According to DFT (r2SCAN), AcPa₂O₆ (space group P-3m1, trigonal) has a unit cell volume (Z = 1) of 131.0 Å³.

According to DFT (PBEsol), SrPdSn₃ (space group I4mm, tetragonal) has a volume of the unit cell of 257.2 Å³ and a number of atoms in the cell of 10.

According to DFT (r2SCAN), Ni₇Ge₃ (space group C2/m, monoclinic) has a conventional cell volume of 226.6 Å³ and a number of atoms in the cell of 20.

According to BEEF-vdW, Co₇Si (space group Fm-3m, cubic) has a unit cell volume of 349.2 Å³ and a number of formula units Z of 4.

According to PET-OMAD-S+D3(BJ) (machine-learned potential), Hf₂TiS₆ (space group C2/m, monoclinic) has a volume of the unit cell of 344.1 Å³ and a number of formula units Z of 2.

According to DFT (r2SCAN), LaP2O4I (space group P4/mmm) has a cell volume V (8 atoms) of 126.6 Å³ and a volume per atom of 15.83 Å³.

According to MACE-MPA-0 (machine-learned potential), Hf2FeSi (space group Amm2) has a unit-cell volume of 133.1 Å³ and a number of formula units Z of 2.

At the rSCAN level, MgZnO₂ (space group R3m, rhombohedral) shows a cell volume V (hexagonal axes) of 141.3 Å³ and a number of formula units Z of 3.